GdScS3 (gadolinium scandium sulfide) (Pnma, #62) | r2SCAN meta-GGA | m_e* (DOS): 3.7 mₑ | effective density of states for electrons at room temperature: 1.8e+20 cm^-3 | spacing of the two lowest conduction bands in the spin channel of the CBM: 0.00 eV | effective mass of a hole (m*_h): 0.63 mₑ | effective hole mass for density of states calculations: 0.81 mₑ | effective density of states in the valence band at room temperature: 1.8e+19 cm^-3
Na2TcCl2F4 (C2/m, #12) | r2SCAN meta-GGA | m_e* (DOS): 6.3 mₑ | effective density of states for electrons at room temperature: 3.9e+20 cm^-3 | spacing of the two lowest conduction bands in the spin channel of the CBM: 0.03 eV | separation between the spin-up and spin-down conduction band minima: 0.58 eV | effective mass of a hole (m*_h): 2.6 mₑ | effective hole mass for density of states calculations: 2.7 mₑ
InGaTeO6 (P-31c) | r2SCAN meta-GGA | m_e* (DOS): 0.25 mₑ | effective density of states for electrons at room temperature: 3.2e+18 cm^-3 | gap to the next-higher conduction band: 2.19 eV | effective mass of a hole (m*_h): 6.7 mₑ | effective hole mass for density of states calculations: 18 mₑ | effective density of states in the valence band at room temperature: 2e+21 cm^-3
ErYO2Te (P21/m, #11) | r2SCAN meta-GGA | m_e* (DOS): 1.1 mₑ | effective density of states for electrons at room temperature: 2.9e+19 cm^-3 | gap to the next-higher conduction band: 0.00 eV | effective mass of a hole (m*_h): 0.57 mₑ | effective hole mass for density of states calculations: 2.1 mₑ | effective density of states in the valence band at room temperature: 7.6e+19 cm^-3
MgPtAu2O4 (magnesium platinum gold oxide) (P2/m, #10) | r2SCAN meta-GGA | m_e* (DOS): 1.3 mₑ | effective density of states for electrons at room temperature: 3.9e+19 cm^-3 | gap to the next-higher conduction band: 1.40 eV | effective mass of a hole (m*_h): 0.40 mₑ | effective hole mass for density of states calculations: 0.53 mₑ | effective density of states in the valence band at room temperature: 9.7e+18 cm^-3
Fe(BC4N4)2·2H2O (I-42d) | r2SCAN+rVV10 | m_e* (DOS): 16 mₑ | effective density of states for electrons at room temperature: 1.6e+21 cm^-3 | spacing of the two lowest conduction bands in the spin channel of the CBM: 0.00 eV | separation between the spin-up and spin-down conduction band minima: 1.15 eV | effective mass of a hole (m*_h): 9.6 mₑ | effective hole mass for density of states calculations: 4.1 mₑ
Ca2B8O13(OH)2 (P-1, #2) | r2SCAN meta-GGA | m_e* (DOS): 0.65 mₑ | effective density of states for electrons at room temperature: 1.3e+19 cm^-3 | gap to the next-higher conduction band: 0.99 eV | effective mass of a hole (m*_h): 17 mₑ | effective hole mass for density of states calculations: 12 mₑ | effective density of states in the valence band at room temperature: 1.1e+21 cm^-3
SrCd(SO4)2 (P-3, #147) | r2SCAN meta-GGA | m_e* (DOS): 0.61 mₑ | effective density of states for electrons at room temperature: 1.2e+19 cm^-3 | gap to the next-higher conduction band: 2.96 eV | effective mass of a hole (m*_h): 3.2 mₑ | effective hole mass for density of states calculations: 6.4 mₑ | effective density of states in the valence band at room temperature: 4.1e+20 cm^-3
K3AgCo2F9 (potassium silver cobalt fluoride) (C2/m, #12) | r2SCAN+U | m_e* (DOS): 1.3 mₑ | effective density of states for electrons at room temperature: 3.9e+19 cm^-3 | spacing of the two lowest conduction bands in the spin channel of the CBM: 3.41 eV | effective mass of a hole (m*_h): 12 mₑ | effective hole mass for density of states calculations: 9.6 mₑ | effective density of states in the valence band at room temperature: 7.4e+20 cm^-3
Ba2Mn(HPO4)2(H2PO4)2 (P21/c, #14) | r2SCAN+U | m_e* (DOS): 0.30 mₑ | effective density of states for electrons at room temperature: 4.2e+18 cm^-3 | spacing of the two lowest conduction bands in the spin channel of the CBM: 0.96 eV | separation between the spin-up and spin-down conduction band minima: 0.17 eV | effective mass of a hole (m*_h): 31 mₑ | effective hole mass for density of states calculations: 10 mₑ
CsMn(CO3)2 (P-1, #2) | r2SCAN+U | m_e* (DOS): 12 mₑ | effective density of states for electrons at room temperature: 1.1e+21 cm^-3 | spacing of the two lowest conduction bands in the spin channel of the CBM: 2.13 eV | effective mass of a hole (m*_h): 12 mₑ | effective hole mass for density of states calculations: 12 mₑ | effective density of states in the valence band at room temperature: 1e+21 cm^-3
BaSr2PbO5 (Immm) | r2SCAN meta-GGA | m_e* (DOS): 0.44 mₑ | effective density of states for electrons at room temperature: 7.4e+18 cm^-3 | gap to the next-higher conduction band: 2.28 eV | effective mass of a hole (m*_h): 1.9 mₑ | effective hole mass for density of states calculations: 4.8 mₑ | effective density of states in the valence band at room temperature: 2.7e+20 cm^-3
C30H22N6 (P-1) | r2SCAN+rVV10 | m_e* (DOS): 13 mₑ | effective density of states for electrons at room temperature: 1.1e+21 cm^-3 | gap to the next-higher conduction band: 0.06 eV | effective mass of a hole (m*_h): 24 mₑ | effective hole mass for density of states calculations: 13 mₑ | effective density of states in the valence band at room temperature: 1.2e+21 cm^-3
Cs2LiYAt6 (Fm-3m, #225) | r2SCAN+rVV10 | m_e* (DOS): 4.2 mₑ | effective density of states for electrons at room temperature: 2.2e+20 cm^-3 | gap to the next-higher conduction band: 0.00 eV | effective mass of a hole (m*_h): 1.0 mₑ | effective hole mass for density of states calculations: 4.0 mₑ | effective density of states in the valence band at room temperature: 2e+20 cm^-3
double perovskite La2CoIrO6 | r2SCAN+U | m_e* (DOS): 2.0 mₑ | effective density of states for electrons at room temperature: 7.1e+19 cm^-3 | spacing of the two lowest conduction bands in the spin channel of the CBM: 0.00 eV | separation between the spin-up and spin-down conduction band minima: 2.40 eV | effective mass of a hole (m*_h): 6.9 mₑ | effective hole mass for density of states calculations: 9.9 mₑ
CuMnTe4O10 (P42/nbc, #133) | r2SCAN+U | m_e* (DOS): 9.5 mₑ | effective density of states for electrons at room temperature: 7.3e+20 cm^-3 | spacing of the two lowest conduction bands in the spin channel of the CBM: 0.00 eV | effective mass of a hole (m*_h): 11 mₑ | effective hole mass for density of states calculations: 11 mₑ | effective density of states in the valence band at room temperature: 8.8e+20 cm^-3